Calculations on Ti3Ru (Fm-3m) with MACE-MPA-0 (machine-learned potential) yield a V/N of 16 Å3/atom.

With r2SCAN+rVV10 with HSE06 band edges, we obtain for interstitial H in ScInTe3 (Cmc21) (in the growth that favours it most) a formation energy (charge +1, Fermi level at VBM) of 0.90 eV and a formation energy (charge -1, Fermi level at VBM) of 2.54 eV.

Calculations on orthorhombic In2Ga3P3S3 (No. 25) with r2SCAN yield a formation energy relative to the convex hull of 32 meV atom⁻¹, an atomisation energy per atom of 3.54 eV/atom and a ρ_calc of 4.09 g cm⁻³.

With MACE-MPA-0 (machine-learned potential), we obtain for a tetragonal LaSbO4(001) slab (No. 88) (d_slab = 5.8 Å) an E_surf of 0.7 J/m².

Calculations on orthorhombic HgO (under +2.25% shear between [100] and [001]) with vdW-DF-cx (remark: doubtful: it relaxed to a cell whose proportions differ from the given one's by over 8%) yield an E_strained − E_unstrained of 0.553 meV atom⁻¹ and a τ of 0.537 GPa.

With DD-RSH-CAM, we obtain for orthorhombic Cd2Zn2S3Se (No. 25) a calculated direct band gap of 2.776 eV.

Calculations on tetragonal Zr2Ni2InSb (No. 122) with HSE06+SOC yield a Seebeck coefficient S of the undoped material at 300 K of -388 uV/K, a Seebeck coefficient S of the undoped material at 600 K of -232 uV/K and a Seebeck coefficient S of the undoped material at 900 K of -188 uV/K.

With r2SCAN+rVV10, we obtain for Tl2HfSe3 (P21/m) a formation energy relative to the convex hull of 0.0 meV atom⁻¹, an atomisation energy per atom of 4.28 eV/atom, a ρ_calc of 8.22 g cm⁻³ and a formation energy with SOC of -0.981 eV/atom.

Calculations on amorphous Zr74B17Si9 with r2SCAN (remark: a learned potential made the glass; this method failed its lab check) yield a thermal conductivity κ at 100 K of 1.74 W/(m K), a thermal conductivity κ at 150 K of 2.45 W/(m K), a thermal conductivity κ at 200 K of 3.13 W/(m K), a thermal conductivity κ at 250 K of 3.81 W/(m K), a thermal conductivity κ at 400 K of 5.81 W/(m K) and a thermal conductivity κ at 500 K of 7.16 W/(m K).

With the study of a defect (r2SCAN, against HSE06's band edges, with one trapped carrier's self-interaction removed), we obtain for Cu_i in trigonal ZnHfN2 (No. 156) a mid-gap defect formation energy in the most favourable chemical-potential limit of 1.91 eV and a formation energy of the interstitial with the Fermi level at midgap, referenced to the pure element of 1.53 eV.

Calculations on orthorhombic Y2GaGe (No. 38) with r2SCAN yield a plasma frequency ωp of 2.51 eV, a root mean square (RMS) electron velocity on the Fermi surface of 4.13 ×10⁵ m/s, a product of resistivity and mean free path of 34.6 ×10⁻¹⁶ Ω m², a smallest principal plasma frequency of 1.02 eV, a maximum plasma energy ħω_p of 4.00 eV and a ρ0λ along the best axis of 14.1 ×10⁻¹⁶ Ω m².

With HLE17, we obtain for anatase TiO2 (I41/amd) (+0.75% uniaxial strain along [100]) a calculated VBM–CBM gap of 2.1 eV. In the lab, unstrained TiO2 (anatase, I41/amd) shows a band gap of 3.25 eV.

Calculations on tetragonal Ti2Pt2InSb (No. 122) with LAK (remark: doubtful) yield an average electron effective mass of 0.73 m0.

With r2SCAN, we obtain for SrTiO (Pmma) a total magnetic moment per atom of 0.0 μ_B/atom.

With r2SCAN+SOC, we obtain for tetragonal CuGa5S8 (No. 111) an undoped a-axis Seebeck coefficient at 900 K of -569 uV/K and an undoped c-axis Seebeck coefficient at 900 K of -822 uV/K.

Calculations on monoclinic Hg2CdTe3 (No. 9) with HSE06+SOC yield an intrinsic Seebeck coefficient along the least conductive principal axis at 300 K of -243 uV/K, an intrinsic Seebeck coefficient along the least conductive principal axis at 600 K of -134 uV/K and an intrinsic Seebeck coefficient along the least conductive principal axis at 900 K of -102 uV/K.

With r2SCAN, we obtain for tetragonal AgO (No. 88) an average electron effective mass of 0.95 m0.

With r2SCAN+U, we obtain for rhombohedral TlPuCl6 (No. 148) a total magnetic moment per atom of 0.4 μ_B/atom.

With r2SCAN, we obtain for monoclinic La2CuIrO6 (No. 12) a formation energy relative to the convex hull of 36 meV atom⁻¹, an atomisation energy per atom of 5.87 eV/atom, a ρ_calc of 8.28 g cm⁻³, a formation energy with SOC of -2.294 eV/atom and a cohesive energy with SOC of 5.80 eV/atom.

Calculations on Zn2(O2)F4 (Cm) with HSE06 yield a calculated VBM–CBM gap of 4.5 eV.

With HSE06, we obtain for CsMgBr3 (P63/mmc) a calculated direct gap Eg^dir of 5.47 eV and a calculated band gap in the presence of spin-orbit coupling of 5.45 eV.

Calculations on orthorhombic La3Mg2Ag3In (No. 38) with r2SCAN yield a ΔHf of -0.4 eV/atom.

With r2SCAN with HSE06 band edges, we obtain for NiSb on an InP(100) substrate (remark: this method failed a lab check: a barrier's change between two contacts on one III–V crystal; this method failed a lab check: a barrier's change between two nitrides or other such compounds on Si or Ge) an n-type Schottky barrier of 0.35 eV and a p-type Schottky barrier of 0.99 eV.

Calculations on gamma-Li3PO4 with r2SCAN+SOC yield a magnitude of the valence-band spin splitting of 0.00 meV, a k-linear spin-splitting coefficient of the valence band of 0.00 eV Å, a spin-orbit-induced spin splitting in the conduction band of 0.00 meV and a spin-splitting coefficient αCB of 0.00 eV Å.